RuNbTi₂ (P4/mmm) | r2SCAN | unit cell volume (Z = 1): 63.80 Å³
BiSnK (P6₃mc) | PET-MAD-S 1.6 (machine-learned potential) | unit cell volume: 230.9 Å³ | number of atoms in the cell: 6
ordered ZnS₀.₅Se₀.₅ (P-4m2) | PET-OMat-S (machine-learned potential) | unit cell volume (4 atoms): 87.48 Å³
O3-type NaCrS2 (R-3m) | r2SCAN | unit cell volume (hexagonal axes): 214.3 Å³ | number of atoms in the cell: 12
ZrRh₂Na₂O₆ (C2/m) | r2SCAN | unit cell volume (Z = 2): 268.6 Å³
SnGa₄S₇ (Pc) | vdW-DF2 | unit cell volume: 618.0 Å³ | number of formula units Z: 2 | volume per atom: 25.75 Å³
CrSnVO6 (P42nm) | r2SCAN+U | unit cell volume (18 atoms): 189.7 Å³ | volume per atom: 10.54 Å³
B7N2P4As (R3m) | GFN1-xTB (tight binding) | unit cell volume (hexagonal axes, Z = 3): 439.5 Å³